With GGA-PBEsol, we obtain for Eu2AgAuAs2 (europium silver gold arsenide) [P-6m2] (+1% uniaxial strain along [1-100]) a net moment of 2.33 μB/atom.